First-principles data

Mg2Se4Si in I-42m, tetragonal, calculated at 300 K by r2SCAN+rVV10 -> lattice thermal conductivity (κl) along [100] 3.9 W/m·K, LTC along the b-axis 3.9 W/m·K, κph ∥ c 5.4 W/m·K
MgNi4Si2 in I4/mcm, tetragonal by r2SCAN -> interband contribution to ε2 at 3 eV 8.6, interband contribution to ε2 at 5 eV 7.7
S7TaTeW3 in P3m1, trigonal, Br_S defect (site 4 of 7), 1/28 substitution by rVV10 -> electronic DOS in a window of about ±0.4 eV centered on the Fermi energy 0.323 states/eV per atom
MgO20Ti11 in Cm, monoclinic by r2SCAN+U -> hole effective mass along a 3.0 m₀, hole effective mass along the b axis 46 m₀
AgO2Pt in P2/m, monoclinic by PBEsol -> mean atomic volume 13.4 A^3/atom
RbFeTe2 in C2/c by r2SCAN with spin–orbit coupling -> anisotropy constant K 0.24 MJ/m³, magnetocrystalline anisotropy (MCA) 0.21 meV per magnetic atom
Al4NP2Sb in P3m1, trigonal by PET-OMat-S (machine-learned potential) -> second-order elastic constant C44 30.79 GPa, isotropic Poisson ratio (VRH) 0.358, Vickers hardness (empirical model) 3.688 GPa, polycrystalline longitudinal elastic wave velocity vl 5.894 km/s, polycrystalline shear wave velocity 2.769 km/s, Debye temperature derived from elastic moduli 342.4 K
rhombohedral LaFeO3 in R-3c by PBEsol+DMFT -> maximum dynamically screened moment of a d shell in the paramagnetic state 4.638 μ_B, max. instantaneous d moment 4.671 μ_B